DFT results

| compound | symmetry | case | method | remark | substitution energy [eV] |
|---|---|---|---|---|---|
| Zn6Au6Ca | C2/m, monoclinic | silver substitutional on zinc (site 2 of 2), site fraction 1/12 | SOGGA | doubtful: it includes the strain energy of another functional's geometry | 0.5 |
| UFe2B6 | Immm | C substituting for B (3-fold site), 1 in 18 | PET-OMat-S (machine-learned potential) | - | 1.5 |
| Si7GeSn6 | Imm2, orthorhombic | magnesium substitutional on tin (site 6 of 6), site fraction 1/12 | MACE-MPA-0 (machine-learned potential) | - | 0.8 |
| molybdenum phosphide | P3m1, trigonal | niobium substitutional on molybdenum, site fraction 1/18 | PET-MAD-S 1.6 (machine-learned potential) | - | -0.7 |
| Bi2SnIn2 | C2/m, monoclinic | cadmium substitutional on indium (2-fold site), site fraction 1/12 | GGA-PBEsol | - | 0.1 |
| HgLiCsSe2 | Cmme, orthorhombic | copper substitutional on mercury, site fraction 1/6 | GGA-PBEsol | - | 1.1 |
| Al3ZnSr2 | Cm, monoclinic | calcium substitutional on strontium (site 2 of 2), site fraction 1/8 | r²SCAN | - | -0.1 |
| Zn2Au3Ti | P4/mmm, tetragonal | lithium substitutional on zinc, site fraction 1/8 | GGA-PBEsol | - | -0.7 |
| Ag2CaSe2 | P-3m1, trigonal | cadmium substitutional on silver, site fraction 1/12 | r²SCAN-L | doubtful: it includes the strain energy of another functional's geometry | 0.5 |
| Ga3RuTb | Pm-3m, cubic | copper substitutional on ruthenium, site fraction 1/6 | SevenNet-l3i5 (machine-learned potential) | - | 0.2 |
| AlFe4Si3 | P4/mmm, tetragonal | zinc substitutional on aluminum, site fraction 1/4 | LDA | doubtful: it includes the strain energy of another functional's geometry | 1.5 |
| MAX-phase GaTi2C | - | antimony substitutional on gallium, site fraction 1/8 | r²SCAN+rVV10 | - | -0.4 |